DFT results

1. Ru$_{5}$Sc$_{6}$Ge [Immm]: SevenNet-0 (machine-learned potential) unit-cell volume (24 atoms) 402.0 Å³
2. Pd$_{15}$La$_{4}$Na [R$\bar{3}$m]: r2SCAN unit-cell volume (hexagonal axes, 60 atoms) 1083 Å³, volume per atom 18.05 Å³
3. Ni$_{2}$MnTa [I4/mmm]: r2SCAN unit-cell volume 101.5 Å³, number of atoms in the cell 8, volume per atom 12.68 Å³
4. RhCuO$_{2}$ [P6$_{3}$/mmc]: r2SCAN unit-cell volume 93.52 Å³, number of atoms in the cell 8, volume per atom 11.69 Å³
5. Ga$_{2}$Na$_{2}$GeSe$_{6}$ [Fdd2]: r2SCAN+rVV10 unit-cell volume (88 atoms) 2348 Å³
6. Ni2Ag2SnSb [P4mm]: OFR2 unit-cell volume 100.1 Å³, number of atoms in the cell 6
7. VSn$_{3}$Sr$_{4}$O$_{12}$ [P2$_{1}$/m]: r2SCAN+U unit-cell volume (40 atoms) 512.0 Å³
8. W$_{7}$Sr$_{24}$AsO$_{48}$ [P$\bar{1}$]: r2SCANh unit-cell volume (Z = 1) 1131 Å³